First-principles data

Compound  Symmetry  System  Method  Remark  Result
Mo2YBa3O9  C2/m  -  r2SCAN+U  -  b-axis electron effective mass 2.4 mₑ; a-axis electron effective mass 3.0 mₑ
(100) β-AlAgO2 surface  -  top layer O, then AgAl  r2SCAN  -  outward relaxation of surface O atoms relative to the slab center -0.03 angstrom
amorphous Ge26Ag7Se45Te22  -  -  r2SCAN+rVV10  a learned potential made the glass; this method failed its lab check; its conductivities tend to be low  Allen–Feldman thermal conductivity κAF at T = 600 K 0.149 W m⁻¹ K⁻¹
InK3F6  I4/m  -  HSE06+BSE  -  lowest direct exciton binding energy 2.446 eV; energy of the first bright exciton 5.535 eV; n at 589 nm including e–h interaction 1.480
AlAu3Mg2La3  Amm2  -  r2SCAN  -  imaginary part of the interband dielectric function at 0.5 eV 66; imaginary part of the interband dielectric function at 0.75 eV 46; imaginary part of the interband dielectric function at 1 eV 33; imaginary part of the interband dielectric function at 1.25 eV 30; imaginary part of the interband dielectric function at 1.5 eV 25; imaginary part of the interband dielectric function at 2 eV 20
Pm-3m TbHg(110) on P4/mmm TiAl(110)  -  -  r2SCAN+rVV10  -  work of separation 2.20 J/m2; smallest cross-interface atomic separation 2.71 angstrom; contact potential Vc -0.43 eV
orthorhombic LaRhO3(001) on tetragonal AlInP2(100) [zincblende (110)]  -  -  r2SCAN+rVV10 with HSE06 band edges  -  valence band discontinuity ΔEv (positive if higher in the film) -0.84 eV; conduction band discontinuity ΔEc (positive if higher in the film) -0.88 eV
Fm-3m Ag(110) on Pnma Ca2SiO4(100)  -  -  r2SCAN+rVV10 with HSE06 band edges  this method failed a lab check: a barrier's change between two metals on one substrate  ΦBn 2.94 eV; ΦBp 2.99 eV
W4Ru3  R3m  -  MACE-MPA-0 (machine-learned potential)  -  V/N 15.1 Å3/atom
Ga4Cu2YCa  Amm2  -  r2SCAN  -  partial DOS of Ca 3d states at EF per eV and Ca atom 0.25; partial DOS of Y 4d states at EF per eV and Y atom 0.57; partial DOS of Cu 3d states at EF per eV and Cu atom 0.065; partial DOS of Ga 4s states at EF per eV and Ga atom 0.029; partial DOS of Ga 4p states at EF per eV and Ga atom 0.20
CrMgAgF6  P-31c  -  r2SCAN+U shifted to the HSE06 gap  -  zero-frequency electronic refractive index 1.52; high-frequency dielectric constant 2.30; refractive index at a wavelength of 589 nm 1.53; double refraction at long wavelengths 0.013; birefringence value (Δn) at λ = 589 nm 0.012; νd 52
(100) TaTe4 surface  P4/mcc  -  r2SCAN  -  E_vac − EF 4.82 eV